At the r²SCAN level, orthorhombic Fe5Y2C4 (space group Fmmm, no. 69) shows a nearest neighbours (Fe–C) of 1.94 Å and a nearest neighbours (Y–C) of 2.64 Å.

According to r2SCAN+U, the (100) surface of SrCo4O8 (space group C2/m) (ending in 2 O over SrCo2, from the bulk band edges) has a surface electron affinity of 4.32 eV.

At the r²SCAN level, triclinic MnPF (space group P-1, no. 2) (temp. 300 K) shows a lattice thermal conductivity (a) of 5.9 W/(m K), a lattice thermal conductivity (b) of 3.9 W/(m K) and a lattice thermal conductivity (c) of 4.6 W/(m K).

According to r2SCAN+rVV10, tetragonal Bi2SnSr (space group P4/mmm, no. 123) has a resistivity times mean free path along worst axis of 13.6 ×10⁻¹⁶ Ω m².